{"compound": "Y3BiO7", "space_group": "Cmcm", "system": "at 300 K", "method": "r²SCAN", "upper cut-off frequency enclosing 50% of the integrated spectral thermal conductivity κ(ω) [cm^-1]": 56, "upper cut-off frequency enclosing 90% of the integrated spectral thermal conductivity κ(ω) [cm^-1]": 250}
{"compound": "TiFeCoAl", "space_group": "F-43m", "system": "at 300 K", "method": "r²SCAN", "upper cut-off frequency enclosing 50% of the integrated spectral thermal conductivity κ(ω) [cm^-1]": 184, "upper cut-off frequency enclosing 90% of the integrated spectral thermal conductivity κ(ω) [cm^-1]": 273}
{"compound": "KY2CuS4", "space_group": "Cmcm", "system": "at 300 K", "method": "r²SCAN", "upper cut-off frequency enclosing 50% of the integrated spectral thermal conductivity κ(ω) [cm^-1]": 51, "upper cut-off frequency enclosing 90% of the integrated spectral thermal conductivity κ(ω) [cm^-1]": 114}
{"compound": "V2O3F", "space_group": "Amm2", "system": "at 300 K", "method": "r2SCAN+U", "upper cut-off frequency enclosing 50% of the integrated spectral thermal conductivity κ(ω) [cm^-1]": 126, "upper cut-off frequency enclosing 90% of the integrated spectral thermal conductivity κ(ω) [cm^-1]": 293}
{"compound": "Dy3ReO7", "space_group": "C222_1", "system": "at 600 K", "method": "r²SCAN", "upper cut-off frequency enclosing 50% of the integrated spectral thermal conductivity κ(ω) [cm^-1]": 52, "upper cut-off frequency enclosing 90% of the integrated spectral thermal conductivity κ(ω) [cm^-1]": 193}
{"compound": "Zn3GaRhO6", "space_group": "R3m", "system": "at 600 K", "method": "r²SCAN", "upper cut-off frequency enclosing 50% of the integrated spectral thermal conductivity κ(ω) [cm^-1]": 90, "upper cut-off frequency enclosing 90% of the integrated spectral thermal conductivity κ(ω) [cm^-1]": 203}
{"compound": "SrCo3(PO4)3", "space_group": "Imma", "system": "at 300 K", "method": "r2SCAN+U", "upper cut-off frequency enclosing 50% of the integrated spectral thermal conductivity κ(ω) [cm^-1]": 59, "upper cut-off frequency enclosing 90% of the integrated spectral thermal conductivity κ(ω) [cm^-1]": 183}
{"compound": "LiH2C5O4", "space_group": "P-1", "system": "at 300 K", "method": "r²SCAN", "upper cut-off frequency enclosing 50% of the integrated spectral thermal conductivity κ(ω) [cm^-1]": 51}
{"compound": "parsonsite (Pb2UO2(PO4)2)", "system": "at 300 K", "method": "r²SCAN", "upper cut-off frequency enclosing 50% of the integrated spectral thermal conductivity κ(ω) [cm^-1]": 33, "upper cut-off frequency enclosing 90% of the integrated spectral thermal conductivity κ(ω) [cm^-1]": 265}
{"compound": "MnIn2Se3S", "space_group": "P1", "system": "at 300 K", "method": "r2SCAN+rVV10", "upper cut-off frequency enclosing 50% of the integrated spectral thermal conductivity κ(ω) [cm^-1]": 31, "upper cut-off frequency enclosing 90% of the integrated spectral thermal conductivity κ(ω) [cm^-1]": 57}
{"compound": "SrLa2HfO6", "space_group": "R3", "system": "at 600 K", "method": "r²SCAN", "upper cut-off frequency enclosing 50% of the integrated spectral thermal conductivity κ(ω) [cm^-1]": 45, "upper cut-off frequency enclosing 90% of the integrated spectral thermal conductivity κ(ω) [cm^-1]": 133}
{"compound": "ReAlGe", "space_group": "I4mm", "system": "at 600 K", "method": "r²SCAN", "upper cut-off frequency enclosing 50% of the integrated spectral thermal conductivity κ(ω) [cm^-1]": 105, "upper cut-off frequency enclosing 90% of the integrated spectral thermal conductivity κ(ω) [cm^-1]": 157}